First-principles data

When TiRu$_{3}$Al$_{2}$ (Cmmm, #65) is calculated with r²SCAN+rVV10, the conventional cell volume is 162.6 Å³ and the number of formula units Z is 2. When Cu$_{3}$Al$_{2}$Te$_{6}$ (R3, #146) is calculated with PBEsol, the volume of the unit cell (hexagonal axes, 33 atoms) is 890.9 Å³. We ran PBEsol on AgGaTe2 (P21/c) and found that its conventional cell volume is 461.3 Å³ and its number of atoms in the cell is 16. When HfZr$_{3}$Ta$_{4}$N$_{4}$ (I4mm, #107) is calculated with PBEsol, the unit cell volume is 338.0 Å³, the number of formula units Z is 2 and the volume per atom is 14.08 Å³. When molybdenum dichloride dioxide (Cc, #9) is calculated with r2SCAN, the conventional cell volume (20 atoms) is 439.6 Å³ and the volume per atom is 21.98 Å³. We ran r²SCAN+rVV10 on H$_{3}$PO$_{2}$ (Cmc2$_{1}$, #36) and found that its unit cell volume (Z = 4) is 276.7 Å³. We ran r²SCAN+U on RaV$_{2}$F$_{6}$ (P6$_{3}$/mmc, #194) and found that its conventional cell volume (18 atoms) is 290.5 Å³. When Sn4SeS3 (Pm) is calculated with HSE06, the volume of the unit cell is 204.2 Å³ and the number of formula units Z is 1. We ran r2SCAN on NiPt$_{2}$P$_{6}$ (Pbca, #61) and found that its cell volume V (72 atoms) is 1082 Å³. We ran r2SCAN on Na$_{2}$LaSbTeS$_{3}$ (Pm, #6) and found that its volume of the unit cell (Z = 1) is 211.7 Å³ and its volume per atom is 26.46 Å³. When orthorhombic GeS (Pnma) is calculated with LDA (remark: doubtful: it relaxed to a cell whose proportions differ from the given one's by over 8%), the cell volume V (8 atoms) is 150.8 Å³. We ran r²SCAN+rVV10 on AuInP2 (C2221) and found that its unit cell volume is 446.6 Å³ and its number of formula units Z is 4.